DFT results

* Ge5HfN8 (I-4): SevenNet-l3i5+D3(BJ) (machine-learned potential) unit-cell volume 338.5 Å³, number of atoms in the cell 28, volume per atom 12.09 Å³
* Na5Hf2F13 (C2/m): r²SCAN unit-cell volume (Z = 2) 524.4 Å³
* CdV2As2O10 (Fdd2): PBE+U volume of the conventional unit cell 1494 Å³, number of atoms in the cell 120, volume per atom 12.45 Å³
* YCu2Si (Cmcm): GGA-PBEsol cell volume (16 atoms) 253.5 Å³, volume per atom 15.84 Å³
* fluorite-type Al2Cu (Fm-3m): TM volume of the unit cell 185.7 Å³, number of atoms in the cell 12
* sphalerite (ZnS): GGA-PBEsol unit cell volume (8 atoms) 155.1 Å³
* CsBaErO3 (Cmcm): r²SCAN cell volume V 519.8 Å³, number of formula units Z 4
* Ba6Au3Sb (P21/m): r²SCAN cell volume V 849.0 Å³, number of atoms in the cell 20
* Zn2Sn2GeO8 (C2/m): DFT-LDA unit cell volume 302.5 Å³, number of formula units Z 2, volume per atom 11.63 Å³
* rock-salt LaP: PET-OMat-S (machine-learned potential) volume of the conventional unit cell (Z = 4) 221.7 Å³
* Pu2Pt4GaSi3 (P-4m2): r²SCAN unit cell volume (10 atoms) 177.9 Å³
* BaSrZn2SiGa (P3m1): r2SCAN+SOC unit-cell volume 157.3 Å³, number of formula units Z 1, volume per atom 26.22 Å³
* CuGe2P3 (Imm2): HSE cell volume 230.9 Å³, number of formula units Z 2
* InGaCdO4 (R3m): MS2 unit-cell volume (hexagonal axes, 21 atoms) 268.1 Å³
* LuRhH6 (R-3m): HSE unit cell volume (hexagonal axes, 24 atoms) 189.0 Å³
* Rb5H4Cl (Immm): r2SCAN+rVV10 conventional cell volume (Z = 2) 573.8 Å³
* ScGaAl2N4 (Cmmm): PET-OMat-S (machine-learned potential) cell volume V 154.0 Å³, number of formula units Z 2
* GeRuO4 (I4_1md): r²SCAN unit cell volume (Z = 4) 239.0 Å³, volume per atom 9.960 Å³
* Zn2VO4 (P4_122): r²SCAN volume of the unit cell 295.4 Å³, number of atoms in the cell 28
* LaSc2O4 (Cmcm): r2SCAN+rVV10 unit-cell volume 353.4 Å³, number of formula units Z 4, volume per atom 12.62 Å³
* La2Ir2O (Fd-3m): r²SCAN conventional cell volume (Z = 24) 2256 Å³
* KScTe4 (P4/nbm): r²SCAN cell volume V 389.7 Å³, number of formula units Z 2
* Lu3Pd (Pnma): r²SCAN unit cell volume (Z = 4) 405.8 Å³, volume per atom 25.36 Å³
* Sr3Nb6O11 (P-3m1): r2SCAN+rVV10 volume of the conventional unit cell 278.2 Å³, number of formula units Z 1
* Li2SiWO6 (R3): PET-OMat-S (machine-learned potential) unit cell volume (hexagonal axes) 305.4 Å³, number of atoms in the cell 30
* ScPtGe (Pnma): GGA-PBEsol unit cell volume (12 atoms) 204.3 Å³
* Ca2PdAu3In2 (P3m1): r²SCAN unit cell volume 174.4 Å³, number of formula units Z 1
* HfMoRu (Pnma): r²SCAN volume of the conventional unit cell 212.9 Å³, number of formula units Z 4
* CeTm3S6 (P2_1/m): r²SCAN volume of the unit cell 459.8 Å³, number of atoms in the cell 20
* CaLa (P4/nmm): GGA-PBEsol unit-cell volume (4 atoms) 149.5 Å³
* Cs2MgH4 (I4/mmm): r²SCAN conventional cell volume (14 atoms) 273.6 Å³
* Mn4GaAl5 (C2/m): r2SCAN+rVV10 volume of the unit cell 299.9 Å³, number of formula units Z 2